DFT-PBEsol gives MnFe5 in P1 (remark: doubtful: a reported test of magnetic order or of stability may not show what is said of it) a cell volume (Z = 1) of 59.30 Å³ and a volume per atom of 9.884 Å³.

DFT-PBEsol gives Ga2Al4AsSb5 in P3m1 a cell volume of 335.7 Å³ and a number of atoms in the cell of 12.